DFT results

LuOH (space group R-3m, no. 166) was studied in AM05, where its hole mass (harmonic mean over directions) equals 0.751 m_e, its shear modulus (Hill average) equals 62.18 GPa, its Young's modulus (Hill average) equals 159.6 GPa, its elastic constant C11 equals 223.5 GPa and its elastic constant C12 equals 100.8 GPa.
C7H7FN2S (space group P-1) (at 2 GPa) was studied in rVV10, where its hole mass (harmonic mean over directions) equals 3.035 m_e.
Within vdW-DF2, PtS2Cl2 (space group C2/m, no. 12) (remark: doubtful) is found to have a hole mass (harmonic mean over directions) of 0.594 m_e.
Within DFT-LDA, Cs2TiF2I4 (space group C2/m, no. 12) is found to have a hole mass (harmonic mean over directions) of 0.777 m_e.
ScAlSe2O6F2 (space group Pm, no. 6) was studied in OFR2, where its hole mass (harmonic mean over directions) equals 2.205 m_e.
Within DFT-LDA, HgBe4SSe4 (space group R3m) is found to have a hole mass (harmonic mean over directions) of 0.407 m_e.
Within HSE06+D3, C30H20 (space group P-1, no. 2) (under 1 GPa) (remark: doubtful) is found to have a hole mass (harmonic mean over directions) of 6.667 m_e.
Within SCAN, BNbO4 (space group I-4, no. 82) (remark: doubtful) is found to have a hole mass (harmonic mean over directions) of 2.370 m_e.
Within r2SCAN meta-GGA, ordered PbS0.25Se0.5Te0.25 (space group Cccm, no. 66) (remark: doubtful) is found to have a hole mass (harmonic mean over directions) of 0.125 m_e.
ordered NaIn0.5Al0.5S2 (space group I-4, no. 82) was studied in r2SCAN meta-GGA, where its hole mass (harmonic mean over directions) equals 0.811 m_e, its shear modulus (Hill average) equals 12.05 GPa, its Young's modulus (Hill average) equals 32.41 GPa, its elastic constant C11 equals 72.35 GPa and its elastic constant C12 equals 28.78 GPa.
Within PBEsol+D3(BJ), SiI3F (space group Pnma) (at 4.5 GPa) (remark: doubtful) is found to have a hole mass (harmonic mean over directions) of 0.868 m_e.
C6H5BrN2 (space group P-1, no. 2) (under 4 GPa) was studied in r2SCAN+D4 (remark: doubtful), where its hole mass (harmonic mean over directions) equals 5.512 m_e.
ordered In0.75Al0.25P0.75As0.25 (space group P3m1, no. 156) (-1.5% (0001) biaxial strain) was studied in DFT (PBEsol), where its hole mass (harmonic mean over directions) equals 0.158 m_e, its energy relative to the unstrained cell equals 5.094 meV/atom and its mean in-plane stress, positive in tension equals -2.221 GPa.
Cu2CdSiS2Te2 (space group C2) was studied in r2SCAN+D3(BJ)-ATM, where its hole mass (harmonic mean over directions) equals 0.300 m_e.
Within SCAN, TiZr2S3Se3 (space group P3m1) is found to have a hole mass (harmonic mean over directions) of 0.226 m_e.
C3H3BrO2 (space group Cmc21) was studied in r2SCAN+D3(BJ) (remark: doubtful), where its hole mass (harmonic mean over directions) equals 5.351 m_e.
BaHfAs2O8 (space group P-3m1) was studied in SCAN, where its hole mass (harmonic mean over directions) equals 1.933 m_e and its median energy of the optical transitions equals 10.22 eV.
Within HSE06 hybrid DFT, Si2H2Cl4 (space group P2_1/c, no. 14) (remark: doubtful) is found to have a hole mass (harmonic mean over directions) of 6.295 m_e.
C7H8S (space group P2_1, no. 4) (+3.6% (010) biaxial strain) was studied in DFT-LDA, where its hole mass (harmonic mean over directions) equals 5.093 m_e.
Within BEEF-vdW, Ba2LaTaO6 (space group R-3, no. 148) is found to have a hole mass (harmonic mean over directions) of 2.395 m_e.
AuGaGeSe4 (space group I-4, no. 82) was studied in DFT (PBEsol), where its hole mass (harmonic mean over directions) equals 0.163 m_e, its shear modulus (Hill average) equals 21.26 GPa, its Young's modulus (Hill average) equals 54.06 GPa, its elastic constant C11 equals 55.73 GPa and its elastic constant C12 equals 27.76 GPa.
WAlO4 (space group C2/m) (+3% biaxial strain in the (100) plane, other dimensions held) was studied in DFT-LDA (remark: doubtful), where its hole mass (harmonic mean over directions) equals 6.038 m_e.
Within r2SCAN meta-GGA, layered perovskite strontium pyroniobate (space group Cmc2_1, no. 36) (under uniaxial strain of -3% in the [100] direction) is found to have a hole mass (harmonic mean over directions) of 2.160 m_e and a uniaxial stress, positive in tension of -5.785 GPa.
K3NaAg2SbBi (space group Imm2, no. 44) was studied in DFT (PBEsol), where its hole mass (harmonic mean over directions) equals 1.072 m_e and its energy relative to the Pm order with 48% unlike pairs equals 0.583 meV/atom.
Within DFT (PBEsol), Li3HF2 (space group C2/c, no. 15) is found to have a hole mass (harmonic mean over directions) of 2.353 m_e, a shear modulus (Hill average) of 48.80 GPa, a Young's modulus (Hill average) of 114.7 GPa, a highest zone-centre vibration of the computed cell of 992.0 cm⁻¹, an energy of mixing from LiF and LiH in the Fm-3m structure of 18.64 meV/atom and a Poisson's ratio (Hill average) of 0.175.
Within DFT-LDA, C18H24N2O4 (space group P-1) (at 1 GPa) (remark: doubtful) is found to have a hole mass (harmonic mean over directions) of 1.495 m_e.
Sr2FeAsO6 (space group I4/m, no. 87) (FM) was studied in DFT (PBEsol) (remark: doubtful: the gap is so narrow that the bands may be inverted), where its hole mass (harmonic mean over directions) equals 0.730 m_e.
ordered YSc0.5In0.5N2 (space group Cmmm, no. 65) was studied in r2SCAN meta-GGA, where its hole mass (harmonic mean over directions) equals 0.420 m_e.
Ba2SrMg2P4 (space group C2/m, no. 12) was studied in r2SCAN meta-GGA, where its hole mass (harmonic mean over directions) equals 0.444 m_e.
KSbSTe (space group P2_1/m, no. 11) was studied in DFT (PBEsol) (remark: doubtful), where its hole mass (harmonic mean over directions) equals 0.732 m_e.
Li2Lu2Pd2SiGe (space group R3m) (2 + 2 superlattice) was studied in DFT (PBEsol), where its hole mass (harmonic mean over directions) equals 0.243 m_e.
Li2BeSi (space group F-43m, no. 216) was studied in DFT-LDA (remark: doubtful: the gap is so narrow that the bands may be inverted), where its hole mass (harmonic mean over directions) equals 0.116 m_e.